Calculated properties

Nb3Se2 (I4/mmm) by r²SCAN+rVV10 => bulk elastic modulus 76 GPa
Gd2Te4SO14 (P-1) by r2SCAN meta-GGA => bulk elastic modulus 50 GPa
BaCaMg (Imma) by r2SCAN meta-GGA => second-order elastic constant C11 25.5 GPa, second-order elastic constant C12 10.3 GPa, second-order elastic constant C13 10.4 GPa, second-order elastic constant C22 27.3 GPa, second-order elastic constant C23 12.6 GPa, second-order elastic constant C33 27.7 GPa
La4InSbS9 (P41212) by r²SCAN+rVV10 => heat of formation -1.90 eV per atom
InRhFeTi (F-43m) by r2SCAN meta-GGA => V/N 15.2 Å³ per atom
MgGa12Al7 (R-3) by r2SCAN meta-GGA => unscreened Drude plasma frequency ħω_p 6.29 eV, smallest principal value of unscreened ħω_p 6.19 eV, lowest plasmon excitation energy 14.15 eV, negative of the ratio of the real to the imaginary part of the permittivity at 633 nm 1.8, solar energy absorption of an opaque layer 12 %, daylight transmittance of a 10 nm film 9 %
GaZnAu3 (P21/m) by r2SCAN meta-GGA => σ_abs/V for a small spherical nanoparticle in water at λ = 400–700 nm 13 μm²/μm³, σ_abs/V for a small spherical nanoparticle in water at λ = 700–1350 nm 2.4 μm²/μm³
Zn2ScSbO6 (R3) by r2SCAN meta-GGA => per-axis rms displacement of Zn atoms from equilibrium at 298 K 0.086 Å, per-axis rms displacement of Sc atoms from equilibrium at 298 K 0.065 Å, per-axis rms displacement of Sb atoms from equilibrium at 298 K 0.054 Å, per-axis rms displacement of O atoms from equilibrium at 298 K 0.077 Å
Ir2Co3Si5 (P4/mmm) by r2SCAN meta-GGA => V/N 11.6 Å³ per atom
CsBeUSe3 (Cmcm) by r²SCAN+rVV10 => maximum spin moment within an atomic sphere 2.66 μ_B, avg. spin splitting (VBM − 1 eV to VBM) 0.001 eV, average spin splitting in the lowest 1 eV of unoccupied states 0.017 eV
NbTi2S6 (C2/m) by r²SCAN+rVV10 => calculated bandgap 0.00 eV
α-Bi2O3 (P21/c), O vacancy, site 4e at 0.28 0.2 0.21, in the growth that favours it most by r²SCAN with HSE06 band edges (remark: further charges may be stable) => energy of defect formation with the Fermi level at the gap centre 0.61 eV